{"formula": "Ba2CuAu2", "sg": "C2/m", "xc": "r²SCAN", "compression modulus [GPa]": 39}